Computed values

With r2SCAN+rVV10, we obtain for hexagonal La$_{6}$FeBi$_{2}$ [P$\bar{6}$2m] an E above hull of 88 meV per atom, a cohesive energy per atom of 4.46 eV/atom, a total DOS at the Fermi energy of 1.29 per eV per atom, an unrenormalized Sommerfeld coefficient γ$_{0}$ of 27.36 mJ/(mol K²), a ρ$_{calc}$ of 7.53 g/cc and an energy of formation including the spin-orbit interaction of -0.521 eV/atom. With r²SCAN, we obtain for rhombohedral Ba$_{8}$Sr$_{6}$Ni [R$\bar{3}$] an E above hull of 18 meV per atom, a cohesive energy per atom of 2.12 eV/atom, a total DOS at the Fermi energy of 0.84 per eV per atom, an unrenormalized Sommerfeld coefficient γ$_{0}$ of 29.7 mJ/(mol K²) and a ρ$_{calc}$ of 3.16 g/cc. Calculations on monoclinic TaNb$_{2}$Te$_{6}$ [C2/m] with r2SCAN+rVV10 yield an E above hull of 28 meV per atom, a cohesive energy per atom of 4.58 eV/atom, a total DOS at the Fermi energy of 0.50 per eV per atom, an unrenormalized Sommerfeld coefficient γ$_{0}$ of 10.71 mJ/(mol K²), a ρ$_{calc}$ of 7.69 g/cc and an energy of formation including the spin-orbit interaction of -0.479 eV/atom. With r²SCAN, we obtain for Y3S4 [Cmmm] an E above hull of 10 meV per atom, a cohesive energy per atom of 5.83 eV/atom, a total DOS at the Fermi energy of 0.23 per eV per atom, an unrenormalized Sommerfeld coefficient γ$_{0}$ of 3.85 mJ/(mol K²) and a ρ$_{calc}$ of 3.90 g/cc. With r²SCAN, we obtain for NbV6Mo [Amm2] an E above hull of 60 meV per atom, a cohesive energy per atom of 5.02 eV/atom, a total DOS at the Fermi energy of 1.30 per eV per atom, an unrenormalized Sommerfeld coefficient γ$_{0}$ of 24.40 mJ/(mol K²) and a ρ$_{calc}$ of 7.16 g/cc. Calculations on hexagonal Ca$_{2}$Pt$_{6}$Ge$_{3}$ [P$\bar{6}$2m] with r²SCAN yield an E above hull of 55 meV per atom, a cohesive energy per atom of 5.30 eV/atom, a total DOS at the Fermi energy of 0.39 per eV per atom, an unrenormalized Sommerfeld coefficient γ$_{0}$ of 10.1 mJ/(mol K²), a ρ$_{calc}$ of 12.08 g/cc and an energy of formation including the spin-orbit interaction of -0.731 eV/atom. Calculations on monoclinic Ag$_{2}$Au$_{3}$ [C2/m] with r²SCAN yield an E above hull of 10 meV per atom, a cohesive energy per atom of 3.26 eV/atom, a total DOS at the Fermi energy of 0.24 per eV per atom, an unrenormalized Sommerfeld coefficient γ$_{0}$ of 2.90 mJ/(mol K²), a ρ$_{calc}$ of 15.38 g/cc and an energy of formation including the spin-orbit interaction of -0.059 eV/atom. Calculations on orthorhombic LaFe$_{2}$Co$_{2}$B [Cmm2] with r²SCAN yield an E above hull of 175 meV per atom, a cohesive energy per atom of 4.92 eV/atom, a total DOS at the Fermi energy of 0.46 per eV per atom, an unrenormalized Sommerfeld coefficient γ$_{0}$ of 6.48 mJ/(mol K²) and a ρ$_{calc}$ of 7.70 g/cc. With r²SCAN, we obtain for monoclinic RuSi [C2/m] an E above hull of 98 meV per atom, a cohesive energy per atom of 6.04 eV/atom, a total DOS at the Fermi energy of 0.44 per eV per atom, an unrenormalized Sommerfeld coefficient γ$_{0}$ of 2.06 mJ/(mol K²) and a ρ$_{calc}$ of 8.45 g/cc. Measurements on RuSi (FeSi type, P213) find a density of 8.25 g/cm³. Calculations on rhombohedral Zr$_{3}$Ir$_{4}$ [R$\bar{3}$] with r²SCAN yield an E above hull of 75 meV per atom, a cohesive energy per atom of 7.36 eV/atom, a total DOS at the Fermi energy of 0.65 per eV per atom, an unrenormalized Sommerfeld coefficient γ$_{0}$ of 10.71 mJ/(mol K²), a ρ$_{calc}$ of 14.25 g/cc and an energy of formation including the spin-orbit interaction of -0.831 eV/atom. Calculations on monoclinic Cr$_{3}$FeAs$_{4}$ [P2/m] with r²SCAN yield an E above hull of 33 meV per atom, a cohesive energy per atom of 3.62 eV/atom, a total DOS at the Fermi energy of 0.28 per eV per atom, an unrenormalized Sommerfeld coefficient γ$_{0}$ of 5.36 mJ/(mol K²) and a ρ$_{calc}$ of 6.38 g/cc. Calculations on ZrGa2Al6 [C2/m] with r²SCAN yield an E above hull of 100 meV per atom, a cohesive energy per atom of 3.81 eV/atom, a total DOS at the Fermi energy of 0.34 per eV per atom, an unrenormalized Sommerfeld coefficient γ$_{0}$ of 7.11 mJ/(mol K²) and a ρ$_{calc}$ of 4.28 g/cc. Calculations on orthorhombic Th$_{5}$GeS$_{4}$ [Immm] with r²SCAN yield an E above hull of 6 meV per atom, a cohesive energy per atom of 6.36 eV/atom, a total DOS at the Fermi energy of 0.58 per eV per atom, an unrenormalized Sommerfeld coefficient γ$_{0}$ of 13.8 mJ/(mol K²), a ρ$_{calc}$ of 9.25 g/cc and an energy of formation including the spin-orbit interaction of -1.813 eV/atom. Calculations on monoclinic Sr$_{2}$Ru$_{2}$P$_{2}$N [C2/m] with r²SCAN yield an E above hull of 84 meV per atom, a cohesive energy per atom of 4.88 eV/atom, a total DOS at the Fermi energy of 0.43 per eV per atom, an unrenormalized Sommerfeld coefficient γ$_{0}$ of 7.07 mJ/(mol K²) and a ρ$_{calc}$ of 5.79 g/cc. With r²SCAN, we obtain for Sr2Pd5Ga5 [Pmmm] an E above hull of 84 meV per atom, a cohesive energy per atom of 3.87 eV/atom, a total DOS at the Fermi energy of 0.43 per eV per atom, an unrenormalized Sommerfeld coefficient γ$_{0}$ of 12.2 mJ/(mol K²) and a ρ$_{calc}$ of 7.84 g/cc. With r²SCAN, we obtain for hexagonal Y$_{2}$NiRh$_{3}$ [P6$_{3}$/mmc] an E above hull of 51 meV per atom, a cohesive energy per atom of 5.52 eV/atom, a total DOS at the Fermi energy of 0.60 per eV per atom, an unrenormalized Sommerfeld coefficient γ$_{0}$ of 8.46 mJ/(mol K²) and a ρ$_{calc}$ of 8.84 g/cc. With r²SCAN, we obtain for hexagonal Co$_{6}$RhIr [P$\bar{6}$m2] an E above hull of 14 meV per atom, a cohesive energy per atom of 5.11 eV/atom, a total DOS at the Fermi energy of 0.72 per eV per atom, an unrenormalized Sommerfeld coefficient γ$_{0}$ of 13.60 mJ/(mol K²), a ρ$_{calc}$ of 11.49 g/cc and an energy of formation including the spin-orbit interaction of 0.004 eV/atom. Calculations on tetragonal La$_{2}$Ag$_{3}$AuZn$_{4}$ [P$\bar{4}$m2] with r²SCAN yield an E above hull of 63 meV per atom, a cohesive energy per atom of 2.91 eV/atom, a total DOS at the Fermi energy of 0.78 per eV per atom, an unrenormalized Sommerfeld coefficient γ$_{0}$ of 18.3 mJ/(mol K²), a ρ$_{calc}$ of 8.42 g/cc and an energy of formation including the spin-orbit interaction of -0.340 eV/atom. Calculations on Remeika phase La$_{3}$Ru$_{4}$Sn$_{13}$ with r²SCAN yield an E above hull of 0.0 meV per atom, a cohesive energy per atom of 4.42 eV/atom, a total DOS at the Fermi energy of 0.43 per eV per atom, an unrenormalized Sommerfeld coefficient γ$_{0}$ of 20.0 mJ/(mol K²), a ρ$_{calc}$ of 8.26 g/cc and an energy of formation including the spin-orbit interaction of -0.454 eV/atom. With r²SCAN, we obtain for YNiSi [Pnma] an E above hull of 9 meV per atom, a cohesive energy per atom of 5.31 eV/atom, a total DOS at the Fermi energy of 0.55 per eV per atom, an unrenormalized Sommerfeld coefficient γ$_{0}$ of 3.93 mJ/(mol K²) and a ρ$_{calc}$ of 5.73 g/cc. With r2SCAN+rVV10, we obtain for monoclinic BaIn$_{3}$Bi$_{4}$ [C2/m] an E above hull of 112 meV per atom, a cohesive energy per atom of 2.78 eV/atom, a total DOS at the Fermi energy of 0.41 per eV per atom, an unrenormalized Sommerfeld coefficient γ$_{0}$ of 7.84 mJ/(mol K²), a ρ$_{calc}$ of 8.39 g/cc and an energy of formation including the spin-orbit interaction of -0.233 eV/atom. With r²SCAN, we obtain for tetragonal LaAuAsO [P4/nmm] an E above hull of 89 meV per atom, a cohesive energy per atom of 5.10 eV/atom, a total DOS at the Fermi energy of 0.61 per eV per atom, an unrenormalized Sommerfeld coefficient γ$_{0}$ of 5.72 mJ/(mol K²), a ρ$_{calc}$ of 9.08 g/cc and an energy of formation including the spin-orbit interaction of -1.840 eV/atom. With r²SCAN, we obtain for orthorhombic Sc$_{2}$Ni$_{2}$Sn [Cmmm] an E above hull of 20 meV per atom, a cohesive energy per atom of 4.71 eV/atom, a total DOS at the Fermi energy of 0.60 per eV per atom, an unrenormalized Sommerfeld coefficient γ$_{0}$ of 7.05 mJ/(mol K²), a ρ$_{calc}$ of 6.25 g/cc and an energy of formation including the spin-orbit interaction of -0.588 eV/atom. With r2SCAN+rVV10, we obtain for Hg2Cr2TaS6 [C2/m] an E above hull of 112 meV per atom, a cohesive energy per atom of 4.03 eV/atom, a total DOS at the Fermi energy of 0.38 per eV per atom, an unrenormalized Sommerfeld coefficient γ$_{0}$ of 9.8 mJ/(mol K²), a ρ$_{calc}$ of 5.94 g/cc and an energy of formation including the spin-orbit interaction of -0.759 eV/atom. With r²SCAN, we obtain for hexagonal SrMg$_{6}$Ga$_{4}$ [P$\bar{6}$m2] an E above hull of 21 meV per atom, a cohesive energy per atom of 2.37 eV/atom, a total DOS at the Fermi energy of 0.29 per eV per atom, an unrenormalized Sommerfeld coefficient γ$_{0}$ of 7.6 mJ/(mol K²) and a ρ$_{calc}$ of 3.56 g/cc. Calculations on cubic LaMgCuAg [F$\bar{4}$3m] with r²SCAN yield an E above hull of 75 meV per atom, a cohesive energy per atom of 3.26 eV/atom, a total DOS at the Fermi energy of 1.07 per eV per atom, an unrenormalized Sommerfeld coefficient γ$_{0}$ of 10.12 mJ/(mol K²) and a ρ$_{calc}$ of 6.29 g/cc. With r²SCAN, we obtain for Sr3Zn2Ga3 [Cmcm] an E above hull of 28 meV per atom, a cohesive energy per atom of 2.52 eV/atom, a total DOS at the Fermi energy of 0.60 per eV per atom, an unrenormalized Sommerfeld coefficient γ$_{0}$ of 11.28 mJ/(mol K²) and a ρ$_{calc}$ of 4.93 g/cc. Calculations on G-phase Ti$_{6}$Co$_{7}$Al$_{16}$ with r²SCAN yield an E above hull of 23 meV per atom, a cohesive energy per atom of 4.58 eV/atom, a total DOS at the Fermi energy of 0.62 per eV per atom, an unrenormalized Sommerfeld coefficient γ$_{0}$ of 42.0 mJ/(mol K²) and a ρ$_{calc}$ of 4.71 g/cc. Calculations on ThPu2C2 [R-3m] with r²SCAN yield an E above hull of 10 meV per atom, a cohesive energy per atom of 5.79 eV/atom, a total DOS at the Fermi energy of 1.34 per eV per atom, an unrenormalized Sommerfeld coefficient γ$_{0}$ of 15.75 mJ/(mol K²), a ρ$_{calc}$ of 11.36 g/cc and an energy of formation including the spin-orbit interaction of -0.278 eV/atom. Calculations on monoclinic Mo$_{4}$Al$_{17}$ [C2/c] with r²SCAN yield an E above hull of 9 meV per atom, a cohesive energy per atom of 4.26 eV/atom, a total DOS at the Fermi energy of 0.24 per eV per atom, an unrenormalized Sommerfeld coefficient γ$_{0}$ of 11.8 mJ/(mol K²) and a ρ$_{calc}$ of 4.38 g/cc. Calculations on Ca2AgZn3 [Fmmm] with r²SCAN yield an E above hull of 28 meV per atom, a cohesive energy per atom of 2.19 eV/atom, a total DOS at the Fermi energy of 0.45 per eV per atom, an unrenormalized Sommerfeld coefficient γ$_{0}$ of 6.42 mJ/(mol K²) and a ρ$_{calc}$ of 4.81 g/cc. Calculations on Ba3Rh2In3 [Cmcm] with r²SCAN yield an E above hull of 25 meV per atom, a cohesive energy per atom of 3.52 eV/atom, a total DOS at the Fermi energy of 0.69 per eV per atom, an unrenormalized Sommerfeld coefficient γ$_{0}$ of 13.04 mJ/(mol K²) and a ρ$_{calc}$ of 6.58 g/cc.